Computed values

Po2Te3(112) surface (space group C2/m, no. 12)
functional: r²SCAN+rVV10
work function: 4.81 eV

MnP2S6 (space group C2, no. 5), at 300 K
functional: r²SCAN+rVV10
median speed (heat carriers along the best direction): 2.9 km/s
median lifetime (heat carriers along the best direction): 19 ps

PbIr2Ce2 (space group P4/mbm, no. 127)
functional: DFT-r2SCAN
absorption of a small sphere in water (400 to 700 nm): 11 μm²/μm³
absorption of a small sphere in water (700 to 1350 nm): 3.3 μm²/μm³

GaHgBr (space group P3m1, no. 156)
functional: r²SCAN+rVV10
nearest neighbours (Hg–Ga): 2.90 Å
nearest neighbours (Ga–Br): 2.92 Å

PdAl2 (space group Fm-3m), +2.25% shear strain between [110] and [001]
functional: DFT-PBEsol
theoretical band gap: 0.00 eV

Sr2Tc2Ge2N (space group C2/m)
functional: DFT-r2SCAN
quadrupole coupling size (Tc): 20.3 MHz
highest NQR line (Tc): 3.38 MHz
field gradient Vzz (Ge): 7.25 ×10²¹ V/m²
field gradient's asymmetry (Ge): 0.09
quadrupole coupling size (Ge): 34.4 MHz
highest NQR line (Ge): 5.73 MHz

SnCdBr4 (space group C2/m, no. 12)
functional: r²SCAN+rVV10
hole mass (at 5° from the normal to the ab plane): 0.51 m_e
hole mass (along b): 1.3 m_e
hole mass (at 5° from a): 1.7 m_e

PtAsBr (space group P4_2/mmc, no. 131)
functional: r²SCAN+rVV10
mean interband ε2 from 800 to 2500 nm: 14